Calculated properties

- cubic BAs (F-43m), start: r²SCAN, carriers: holes: G₀W₀@r²SCAN single-shot GW effective mass of holes in the lightest direction 0.34 m₀, G0W0 hole effective mass along the heaviest direction 0.34 m₀, hole DOS effective mass (G0W0) 0.56 m₀, assured G0W0 hole DOS effective mass 0.56 m₀, p-type Fermi surface complexity factor Nv*K* from G0W0 2.1, assured G₀W₀ valence-band complexity factor 2.1